DFT results

[r2SCAN] K₂Hf₂O₅ (Pnna): static dielectric constant = 16.8
[r2SCAN+U and HSE06] FeScIn₂O₆ (R3): static dielectric constant = 16.3
[r2SCAN] CuBe₂GaSe₄ (I4̄2m): static dielectric constant = 9.2
[r2SCAN] Cu2ZrSeS2 (C2/m): static dielectric constant = 14.6
[r2SCAN] Ba3ZnSb2O9 (P63/mmc): static dielectric constant = 19.8; vs experiment: static permittivity = 13 (ceramic, at 7.7 GHz)
[BLYP] AgPN₂ (I4̄2d): static dielectric constant = 12.7
[r2SCAN and r2SCAN+rVV10] Ag₂GeSe₂S (Cmc2₁): static dielectric constant = 11.8
[r2SCAN+U and HSE06] MnGeTeO₆ (P312): static dielectric constant = 10.8
[r2SCAN] Al6Ge5 (R-3c): static dielectric constant = 37.2
[PBEsol] SrCa5O6 (C2/m), -1.5% biaxial strain in the (001) plane, other dimensions held: static dielectric constant = 15.9
[r2SCANh] Ca2Nb2O7 (P21): static dielectric constant = 34.9; vs experiment: static permittivity = 45 (monoclinic, constant strain, 11 component)
[r2SCANh] ordered AgIn₀.₅Ga₀.₅O₂ (C2/m): static dielectric constant = 9.4
[r2SCAN] ordered Mg₀.₅Cd₀.₅Se₀.₇₅S₀.₂₅ (P1): static dielectric constant = 9.3
[r2SCAN] Ba₂MoO₅ (P4mm): static dielectric constant = 16.7
[r2SCAN+U and HSE06] LiLa2FeO6 (R-3): static dielectric constant = 27.7
[r2SCAN+rVV10] DySbTe₃ (R3m): static dielectric constant = 40.1
[r2SCAN] RbAu (Pm-3m): static dielectric constant = 8.5
[r2SCAN] Ba₂NdAlO₅ (P2₁): static dielectric constant = 22.2
[PBEsol] Li₃AgI₄ (I4̄2m): static dielectric constant = 5.4
[r2SCAN and r2SCAN+rVV10] CsYCdSe₃ (Cmcm): static dielectric constant = 11.0
[r2SCAN+rVV10 and HSE06] Gd₂NBr₃ (P1̄): static dielectric constant = 10.5
[r2SCAN, with PBEsol+U's ε∞] Cd3MnTe4 (I-42m): static dielectric constant = 11.3
[r2SCAN] PbSbO₂Cl (Cmcm): static dielectric constant = 27.1
[r2SCAN] hexagonal lanthanum sesquioxide (P3̄m1), uniaxial [112̄0] strain of +3%, laterally clamped: static dielectric constant = 31.4; vs experiment: unstrained La2O3 (P-3m1): static permittivity = 30 (approximate)
[r2SCAN+U, with HSE06's ε∞] lithiophilite (lithium manganese(II) phosphate): static dielectric constant = 9.3
[PBEsol] CsLiZnS2 (C2/c): static dielectric constant = 9.7
[r2SCAN] InHf₃F₁₅ (R3̄c): static dielectric constant = 8.7
[r2SCAN+U and HSE06] SnV₂O₆ (C2/m): static dielectric constant = 23.8
[r2SCAN] Bi₂O₂(SO₃) (P1): static dielectric constant = 33.9
[r2SCAN] AgPbTeF (P4/nmm), P = 6 GPa: static dielectric constant = 39.7
[r2SCAN and r2SCAN+rVV10] B₂S₂O₉ (C2): static dielectric constant = 5.0
[r2SCAN] MgSb₂O₄ (P4₂/mbc): static dielectric constant = 9.1